First-principles data

## CuAg$_{2}$PO$_{4}$ in P1
SevenNet-l3i5 (machine-learned potential) results
volume of the unit cell (8 atoms): 107.3 Å³

## BeLiP in P4/nmm
PET-OMat-S (machine-learned potential) results
volume of the unit cell: 77.99 Å³
number of atoms in the cell: 6